Within r²SCAN+SOC, ordered GeSe0.2S0.8 [C2/m] (remark: The undoped crystal's own electrons and holes change the coefficient by 10 μV/K or more up to 10¹⁸ per cm³ at 300 K, up to 10¹⁹ at 600 K and up to 10¹⁹ at 900 K, and the second set's often at heavier doping and lower temperature too. Those values hang on the gap, and on giving electrons and holes the same relaxation time. r2SCAN usually makes a gap too narrow. HSE06 gives these bands a gap of 0.14 eV) is found to have an intrinsic Seebeck coefficient at 300 K of 45 μV K⁻¹, an intrinsic Seebeck coefficient at 600 K of 42 μV K⁻¹ and an intrinsic Seebeck coefficient at 900 K of 39 μV K⁻¹. the strontium palladium arsenide SrPd2As2 [P4/nmm] was studied in r²SCAN, where its unscreened free-carrier plasma energy ħω_p equals 4.07 eV, its unscreened plasma energy (minimum over polarisation directions) equals 2.29 eV, its ħω of the lowest plasmon equals 14.64 eV, its plasmonic quality factor −ε1/ε2 at 633 nm equals 0.85, its solar absorptivity of the opaque material equals 39 % and its visible light transmittance of a 10 nm film equals 52 %. GaSr2SiP [P2_1/m] (at 300 K) was studied in r²SCAN+rVV10, where its κ_lat (a axis) equals 2.1 W m⁻¹ K⁻¹, its lattice thermal conductivity along [010] equals 5.2 W m⁻¹ K⁻¹ and its lattice thermal conductivity along the c axis equals 1.9 W m⁻¹ K⁻¹. A (101) slab of LaSb2 (lanthanum diantimonide) [Cmce] (terminated by La over Sb) was studied in r²SCAN+rVV10, where its La surface-atom displacement along the outward normal, referenced to the slab center equals -0.17 Å. Within r²SCAN, the calcium iridium oxide Ca2Ir3O8 [C2/m] is found to have an occupation n_5d per Ir atom of 6.7, a centre of gravity of the occupied Ir 5d states with respect to the top of the valence band of -3.30 eV, an occupation n_2p per O atom of 5.0 and a centre of gravity of the occupied O 2p states with respect to the top of the valence band of -4.59 eV. Within r²SCAN+rVV10, In2RuMoSe6 [P1] is found to have a computed electronic band gap of 0.30 eV. Within HSE06, with a whole hole, RbSO2F [P21/m] (element: F, hole: whole) is found to have a position of the first maximum in the first derivative of the HSE06 F K-edge XAS spectrum of 684.9 eV, a HSE06 first-peak position in F 1s XAS of 685.3 eV, a F 1s photoabsorption cross section at the lowest-energy peak (HSE06) of 0.63 Mb and an energy of the strongest F K-edge peak (HSE06) of 685.3 eV. Within r²SCAN+rVV10, the strontium bismuth sulfide Sr2Bi2S5 [P-3m1] is found to have a computed electronic band gap of a single layer of 1.89 eV, a computed monolayer direct band gap of 2.26 eV and a computed monolayer band gap with spin-orbit coupling of 1.32 eV. Within r²SCAN, the tantalum rhenium silicide TaReSi [P-62m] is found to have an average partial charge on tantalum by Bader partitioning of 1.30 e, an average partial charge on rhenium by Bader partitioning of -0.84 e and an average partial charge on silicon by Bader partitioning of -0.46 e. Within r²SCAN, ScPd7P2 [I4/mmm] is found to have an average volume per atom of 15.4 Å^3/atom. In the lab, the (110) surface of InAs (F-43m) shows a surface ionisation energy of 5.31 eV (single crystal, (110) face, 2.5e+15 carriers per cm³, 300 K, photoelectric emission). A (110) slab of zinc-blende indium arsenide (terminated by InAs over InAs, from the bulk band edges) was studied in HSE, where its surface ionization potential equals 5.20 eV. Ca2CeZrAs4 [P2/m] was studied in r²SCAN, where its electron density-of-states effective mass equals 0.62 m0, its NC (300 K) equals 1.2e+19 cm^-3, its energy of the next conduction band above the lowest one equals 0.01 eV, its effective mass of holes equals 0.63 m0, its hole DOS effective mass equals 0.99 m0 and its effective density of states in the valence band at 300 K equals 2.5e+19 cm^-3.